HSE06 with spin–orbit coupling gives electrons in alpha-Na2S2 in P-62m a highest power factor over relaxation time (300 K) of 30 ×10¹⁰ W/(m K² s), a highest power factor over relaxation time (600 K) of 83 ×10¹⁰ W/(m K² s) and a highest power factor over relaxation time (900 K) of 130 ×10¹⁰ W/(m K² s).
r2SCAN with HSE06 band edges predicts that a vacant Cu site in AgCuHgGeS4 in I-4, #82 (in the growth limit that most favours this defect) has a formation energy with Fermi level at valence band top (charge 0) of 0.92 eV and a formation energy with Fermi level at valence band top (charge -1) of 0.96 eV.
r²SCAN predicts that Zr4SiAs in P4/mcc, #124 (remark: metallic, and in good metals electrons carry most of the heat) has a bulk over shear modulus of 1.38, a longitudinal sound speed of 6.26 km/s, a transverse sound speed of 3.80 km/s, a mean sound speed of 4.20 km/s, a Debye temperature of 464 K and a minimum lattice thermal conductivity of 1.1 W/(m K).
r2SCAN+rVV10 predicts that amorphous 76.8ZnO·8.1Ga2O3·15.1WO3 (remark: a learned potential made the glass) has a harmonic heat capacity (500 K) of 0.507 J/(g K) and a harmonic heat capacity (600 K) of 0.522 J/(g K).